First-principles data

PBEsol predicts that the (100) surface of InAlAsSb (#59) (film thickness 12.5 Å) (remark: doubtful) has an E_vac − EF of 4.16 eV.